Computed values

r2SCAN+rVV10 run on C24H16FeN10Se2 [P-1, No. 2] finished: electron effective mass = 3.70 mₑ
r2SCAN+D4+SOC run on Ca3NSb [P63/mmc, No. 194] finished: electron effective mass = 0.45 mₑ
r²SCAN run on GaCdSbO5 [C2/c, No. 15] finished: electron effective mass = 0.27 mₑ
r2SCAN+rVV10 run on AlCl2F [Immm, No. 71] finished: electron effective mass = 0.78 mₑ
r²SCAN run on Sc3SbIn2F14 [Imm2, No. 44] (remark: doubtful) finished: electron effective mass = 4.00 mₑ
r²SCAN run on strontium lanthanum platinum oxide (SrLa2PtO5) [P4/mbm, No. 127] finished: electron effective mass = 0.90 mₑ
r²SCAN run on Ho2Si2O7 [Pnma] finished: electron effective mass = 0.46 mₑ
r²SCAN run on La2MgPtO6 [R-3] finished: electron effective mass = 1.90 mₑ
r2SCAN+U+rVV10 run on V2AtBr5 [C2] finished: electron effective mass = 16.00 mₑ
r²SCAN run on terbium neptunium nitride (Tb2NpN4) [Pbam, No. 55] finished: electron effective mass = 1.30 mₑ
SCAN run on tin platinum sulfide (SnPtS4) [Imma, No. 74], lattice parameters set to SnPtSe4 values finished: electron effective mass = 0.55 mₑ
r2SCAN+rVV10 run on Rb4OI2 [I4/mmm, No. 139] finished: electron effective mass = 0.36 mₑ